Computed values

r2SCAN meta-GGA run on NaSrBN2 [Aem2] finished: formation energy from the elements = -1.04 eV/atom
DFT (PBEsol) run on cooperite (platinum monosulfide) finished: bulk elastic modulus = 149 GPa
DFT (PBEsol) run on tetragonal ordered W0.25Mo0.75 [No. 123] finished: theoretical electronic band gap = 0.00 eV
HSEsol run on Cs2LaInI6 [Fm-3m] finished: net magnetic moment μ = 0.00 μ_B/atom